Calculated properties

cubic cesium nickel fluoride CsNi₂F₆ [Fd3̄m, #227], temp. 300 K by r2SCAN+U => median phonon mean free path for heat conduction 1.8 nm, median heat-carrier speed 2.0 km s⁻¹, median τ_ph (heat carriers) 1.1 ps
monoclinic calcium ruthenium oxide Ca₃RuO₆ [P2₁/c, #14], temp. 300 K by r2SCAN => median phonon mean free path for heat conduction 22 nm, median heat-carrier speed 3.3 km s⁻¹, median τ_ph (heat carriers) 5.0 ps
skutterudite Ru₄CeP₁₂, temp. 600 K by r2SCAN => median phonon mean free path for heat conduction 26 nm, median heat-carrier speed 3.3 km s⁻¹, median τ_ph (heat carriers) 6.8 ps
cubic In₇GeIrO₈ [F4̄3m, #216], temp. 300 K by r2SCAN => median phonon mean free path for heat conduction 76 nm, median heat-carrier speed 2.8 km s⁻¹, median τ_ph (heat carriers) 28 ps
BaSrMgBi2 [Cmc21], at 300 K by r2SCAN+rVV10 => median phonon mean free path for heat conduction 25 nm, median heat-carrier speed 1.4 km s⁻¹, median τ_ph (heat carriers) 16 ps
tetragonal Ca₄AsPO [I4mm, #107], temp. 300 K by r2SCAN => median phonon mean free path for heat conduction 20 nm, median heat-carrier speed 3.4 km s⁻¹, median τ_ph (heat carriers) 5.1 ps
tetragonal CdTl₂GeTe₄ [I4̄2m, #121], temp. 300 K by r2SCAN+rVV10 => median phonon mean free path for heat conduction 2.8 nm, median heat-carrier speed 1.1 km s⁻¹, median τ_ph (heat carriers) 2.8 ps
ScAlO3 [R-3], at 300 K by r2SCAN => median phonon mean free path for heat conduction 46 nm, median heat-carrier speed 5.3 km s⁻¹, median τ_ph (heat carriers) 8.0 ps
monoclinic SnTeSe₄ [P2/m, #10], temp. 300 K by r2SCAN+rVV10 => median phonon mean free path for heat conduction 36 nm, median heat-carrier speed 1.8 km s⁻¹, median τ_ph (heat carriers) 16 ps
Sm3AgSiS7 [P63], at 300 K by r2SCAN => median phonon mean free path for heat conduction 28 nm, median heat-carrier speed 2.3 km s⁻¹, median τ_ph (heat carriers) 13 ps
Ni2FeTaO6 [R3], at 600 K by r2SCAN+U => median phonon mean free path for heat conduction 32 nm, median heat-carrier speed 3.3 km s⁻¹, median τ_ph (heat carriers) 6.8 ps
orthorhombic indium gallium aluminum antimonide InGaAlSb₃ [Imm2, #44], temp. 300 K by r2SCAN+rVV10 => median phonon mean free path for heat conduction 220 nm, median heat-carrier speed 2.0 km s⁻¹, median τ_ph (heat carriers) 120 ps